Calculated properties

KMnOsO6 in P312 / r2SCAN shifted to the HSE06 gap / calculated onset above band gap: 0.07 eV / onset of direct absorption at 10 per μm: 2.88 eV / direct absorption at 589 nm: 1.1 per μm / efficiency of an ideal solar cell 0.5 μm thick by direct absorption: 21.9 %
RbAuH2 in I4/mcm / r2SCAN shifted to the HSE06 gap / calculated onset above band gap: 1.19 eV / onset of direct absorption at 10 per μm: 3.75 eV / direct absorption at 589 nm: 0.00 per μm / efficiency of an ideal solar cell 0.5 μm thick by direct absorption: 1.2 %
Ag7VF12 in R-3 / r2SCAN shifted to the HSE06 gap / calculated onset above band gap: 0.00 eV / onset of direct absorption at 10 per μm: 0.95 eV / direct absorption at 589 nm: 11 per μm / efficiency of an ideal solar cell 0.5 μm thick by direct absorption: 30.4 %
K2RhTe3O12 in R-3m / r2SCAN shifted to the HSE06 gap / calculated onset above band gap: 0.17 eV / onset of direct absorption at 10 per μm: 1.88 eV / efficiency of an ideal solar cell 0.5 μm thick by direct absorption: 20.2 %